r²SCAN predicts that MgIn2Ga in R3m has a unit cell volume (hexagonal axes) of 2361 Å³, a number of atoms in the cell of 96 and a volume per atom of 24.59 Å³.

r²SCAN gives FrInPb in P4/nmm, tetragonal a unit cell volume of 249.5 Å³ and a number of formula units Z of 2.

N12 gives TaNb2V2 in Cmcm (remark: doubtful: it relaxed to a cell whose proportions differ from the given one's by over 8%) a unit cell volume (Z = 4) of 317.5 Å³.

PBEsol gives LiAgS2 in Pnnm, orthorhombic a unit cell volume (8 atoms) of 143.9 Å³.